Simulation summary

FeCr2Se4 (No. 12) by r²SCAN, averaged at 300 K => average hole effective mass 1.45 m_0